Computed values

B-type Sc2O3, native O interstitial (O_{i})
functional: r2SCAN with HSE06 band edges
unpaired electrons (charge +2): 0.00
unpaired electrons (charge +1): 1
unpaired electrons (charge 0): 0.00
unpaired electrons (charge -2): 0.00

orthorhombic La2Ni4Cu5 (Fmmm)
functional: r²SCAN
colour CIELAB (L*): 80
colour CIELAB (a*): 1
colour CIELAB (b*): 3
colour CIELAB (C*): 3

Ca3Ga5 (Cmcm)
functional: r²SCAN
mean on site force constant (Ca): 65 N/m
mean on site force constant (Ga): 84 N/m

monoclinic Na3Au(S2O3)2·2H2O (P21/c)
functional: r2SCAN shifted to the HSE06 gap
onset of direct absorption at 1 per μm: 4.59 eV
theoretical onset above band gap: 0.01 eV
onset of direct absorption at 10 per μm: 4.69 eV
direct absorption at 589 nm: 0.00 per μm
efficiency of an ideal solar cell 0.5 μm thick by direct absorption: 0.0 %

monoclinic Li2MnSnS4 (Pc)
functional: r2SCAN and HSE06
elastic constant (C44): 16.9 GPa
elastic constant (C55): 15.9 GPa
elastic constant (C66): 14.2 GPa
elastic constant (C15): 0.2 GPa
elastic constant (C25): 0.1 GPa
elastic constant (C35): 0.3 GPa

cubic TlPaO3 (Fd-3m)
functional: r²SCAN
shear modulus: 43 GPa
Young's modulus: 111 GPa

SnO2 (P42/mnm), La migration by the interstitial mechanism, rutile, charge +3
functional: r²SCAN
remark: The lowest form's or the saddle's largest moves, in the smaller cell and then in HSE06, add up to over 0.8 Å, so HSE06's value is less sure
migration barrier (in all three dimensions): 2.13 eV

tetragonal NaBaAgVSe4 (I-4)
functional: SevenNet-0 (machine-learned potential)
shear modulus (Hill average): 7.72 GPa
Young's modulus (Hill average): 21.34 GPa
elastic constant C11: 44.81 GPa
elastic constant C12: 25.53 GPa
elastic constant C13: 22.50 GPa
elastic constant C33: 39.83 GPa